{"compound": "Sr2Pd5Sb3", "space_group": "Ibam", "method": "r²SCAN", "enthalpy of formation [eV/atom]": -0.76}
{"compound": "cobalt aluminum silicide Co3Al3Si", "space_group": "R-3m, #166", "method": "optB86b-vdW", "remark": "doubtful: it includes the strain energy of another functional's geometry", "enthalpy of formation [eV/atom]": -0.49}